Computed values

Compound, Symmetry, Theory, Result
Ba₂Pb(AsO₄)₂, "R3̄m, #166", r2SCAN, "conventional cell volume (hexagonal axes, Z = 3) 600.6 Å³; volume per atom 15.40 Å³"
Sr₅Fe₂MoO₁₀, "I4/mmm, #139", PBE+U, conventional cell volume 538.2 Å³; number of atoms in the cell 36
CdHg₂Zn₃Te₆, "P31m, #157", Stillinger-Weber (force field), conventional cell volume 371.1 Å³; number of formula units Z 1
TiOsTl₂, "F4̄3m, #216", LAK, conventional cell volume 326.1 Å³; number of atoms in the cell 16
Tl₂HfF₆, "F4̄3m, #216", r2SCAN, conventional cell volume 821.2 Å³; number of atoms in the cell 36
Mg2Ga, P63/mmc, MS2, conventional cell volume 121.6 Å³; number of atoms in the cell 6
2H-AgGaO₂, -, r2SCAN, conventional cell volume (Z = 2) 95.76 Å³
FeSi-type RuSi, P213, PBE, conventional cell volume 106.2 Å³; number of formula units Z 4
NbMo, "Cmmm, #65", LDA, conventional cell volume (4 atoms) 63.79 Å³
S₃Br₂, "P2/c, #13", r2SCAN+rVV10, conventional cell volume (10 atoms) 280.5 Å³
FePdF6, R-3, PBEsol, conventional cell volume (hexagonal axes) 310.5 Å³; number of atoms in the cell 24
Li₂ZnGeSe₄, "I4̄, #82", r2SCAN+rVV10, conventional cell volume (16 atoms) 367.5 Å³; volume per atom 22.97 Å³
Ir₂B, "Fm3̄m, #225", r2SCAN, conventional cell volume 149.0 Å³; number of atoms in the cell 12
KCoNiIn₉, "P6̄m2, #187", r2SCAN+rVV10, conventional cell volume (Z = 1) 279.2 Å³
ScTiN₂, "C2/m, #12", r2SCAN, conventional cell volume 165.0 Å³; number of formula units Z 4; volume per atom 10.31 Å³
Cd2Ga2O5, R3m, LDA, "conventional cell volume (hexagonal axes, Z = 3) 329.7 Å³"
KLaBi, I4/mmm, PBE, conventional cell volume (Z = 4) 504.6 Å³
Cd4HgSeTe4, Cm, HSE06, conventional cell volume 679.7 Å³; number of formula units Z 2
TaW₂C, "Cmmm, #65", PBEsol, conventional cell volume 112.1 Å³; number of formula units Z 2; volume per atom 14.02 Å³
NdMoBO₆, "P2₁/c, #14", r2SCAN+D4, conventional cell volume (36 atoms) 444.6 Å³; volume per atom 12.35 Å³
Bi₂IrO₆, "P4₂/mnm, #136", r2SCAN, conventional cell volume 253.4 Å³; number of atoms in the cell 18
ferroelectric LiNbO₃, -, SevenNet-0+D3(BJ) (machine-learned potential), "conventional cell volume (hexagonal axes, 30 atoms) 322.8 Å³"
Tl₄Ga₄S₃Se₅, "P3m1, #156", PBE+D3(BJ), conventional cell volume 420.6 Å³; number of formula units Z 1; volume per atom 26.29 Å³
PbGaAlSe₄, "P4/nbm, #125", HSE06, conventional cell volume (14 atoms) 372.2 Å³